Simulation summary

crystal; symmetry; case; functional; remark; result
In₄Ag₃MgBa₂; P4̄m2; -; r2SCAN; -; "magnitude of e²qQ/h at the Mg site 2.43 MHz; max. NQR freq. (Mg) 0.730 MHz"
BaRh; P-3m1; -; r2SCAN; -; ΔH_f -0.1 eV atom⁻¹
PdMgSrBa; R3m; neutral H interstitial, vs. pure elements, 28 atoms/cell; vdW-DF3-opt1; doubtful: it includes the strain energy of another functional's geometry; E_form -0.6 eV
Fe₇As₆O₂₄; P1̄; -; HSE06; -; computed VBM–CBM gap 1.6 eV
HgGa2GeAs4; I-42m; (102) surface; r²SCAN+rVV10; -; valence band maximum below the vacuum level 5.1 eV
Al₈Cu₄Lu; I4/mmm; -; HSE06; -; density of states within about 0.4 eV of the Fermi energy 0.203 states/eV per atom
SnIrCa₄; C2/c; -; r2SCAN; -; electronic density of states N(E_F) with SO coupling 0.58 per eV per atom
Ba2VN3; Cmce; interstitial H, in the growth that favours it most; r²SCAN with HSE06 band edges; -; "energy of formation for net charge +1 with the electron chemical potential at the VBM -0.75 eV; energy of formation for net charge -1 with the electron chemical potential at the VBM 3.07 eV"